Simulation summary

Cu1 H4 Na2 O4 [Pna21] | r2SCAN+U | magnetic polarization J 0.12 T
Sc2Mo4Ni3C3 [C2/c] | r2SCAN meta-GGA | magnetic polarization J 0.11 T | DOS spin polarization at EF 0.0 %
Ag1 K2 O12 Pu3 [R-3m] | r2SCAN+U | magnetic polarization J 0.041 T
Cr1 Rb3 S6 Sc2 [C2/m] | r2SCAN meta-GGA | magnetic polarization J 0.12 T